{"compound": "hexagonal Al₃Ta₅C", "space_group": "P6₃/mcm, No. 193", "system": "(0001) facet, half a plane of Ta₂C termination above Ta₃Al₃", "method": "r²SCAN", "outer atoms move out from slab middle (Ta) [Å]": -0.08, "outer atoms move out from slab middle (C) [Å]": -0.95}
{"compound": "α-cobaltous sulfate", "system": "(110) facet, half a plane of Co termination above O", "method": "r2SCAN+U", "outer atoms move out from slab middle (Co) [Å]": -0.97}